{"compound": "Hf2Te", "space_group": "P4/nmm", "method": "r²SCAN", "net magnetic moment [μB per atom]": 0.0}
{"compound": "B27 BHf", "method": "r²SCAN, for the best-conducting or the mean polarisation", "remark": "above a zero of ε1 at 1.74 eV that is too damped to count", "energy of the lowest plasmon for the best-conducting or the mean polarisation [eV]": 20.90}